DFT results

At the DFT (PBEsol) level, WHfNbO₆ (#149) shows a volume of the conventional unit cell of 102.6 Å³ and a number of formula units Z of 1. According to r2SCAN+rVV10, Na₃Mn₄AgBi₄ (#107) has a volume of the conventional unit cell (Z = 2) of 601.9 Å³ and a volume per atom of 25.08 Å³. At the rev-vdW-DF2 level, HfZrSe4 (C2/m) shows a volume of the unit cell of 305.4 Å³, a number of atoms in the cell of 12 and a volume per atom of 25.45 Å³. At the r2SCAN+rVV10 level, BaW₂O₇ (#147) shows a unit cell volume of 886.2 Å³ and a number of atoms in the cell of 60. According to DFT (PBEsol), GeSiO₄ (#20) has a volume of the conventional unit cell of 347.2 Å³ and a number of formula units Z of 4. At the r2SCAN+U level, InAlCrF₆ (#5) shows a volume of the unit cell of 288.4 Å³ and a number of atoms in the cell of 18. At the PET-MAD-S 1.6 (machine-learned potential) level, Ga₅NAs₄ (#119) shows a cell volume of 401.2 Å³ and a number of atoms in the cell of 20. At the SevenNet-l3i5 (machine-learned potential) level, Ta₃WC₄ (#15) shows a cell volume V of 355.4 Å³ and a number of formula units Z of 4.